Simulation summary

- CaFeTeO6 (P-31c): r2SCAN+U magnetization M 0.44 μB/atom
- CdIrAsO6 (P-31c): r2SCAN magnetization M 0.00 μB/atom